{"compound": "tetragonal PbThTe", "space_group": "I4/mmm", "method": "PBEsol with the coupling to phonons", "γ [mJ/(mol K²)]": 2.59}
{"compound": "tetragonal Li2PdSi2", "space_group": "I4_1/amd", "method": "PBEsol with the coupling to phonons", "γ [mJ/(mol K²)]": 5.09}
{"compound": "hexagonal SrHg3", "space_group": "P6_3/mmc", "method": "PBEsol with the coupling to phonons", "γ [mJ/(mol K²)]": 9.91}
{"compound": "cubic LiRuIn2", "space_group": "Fm-3m", "method": "PBEsol with the coupling to phonons", "γ [mJ/(mol K²)]": 6.00}
{"compound": "orthorhombic SrZnSi2", "space_group": "Cmcm", "method": "PBEsol with the coupling to phonons", "γ [mJ/(mol K²)]": 3.89}
{"compound": "trigonal PtTeSe", "space_group": "P3m1", "method": "PBEsol with the coupling to phonons", "γ [mJ/(mol K²)]": 3.31}
{"compound": "TiMo", "space_group": "Cmmm", "method": "PBEsol with the coupling to phonons", "γ [mJ/(mol K²)]": 9.30}
{"compound": "tetragonal KRuAs", "space_group": "P4/nmm", "method": "PBEsol with the coupling to phonons", "γ [mJ/(mol K²)]": 3.74}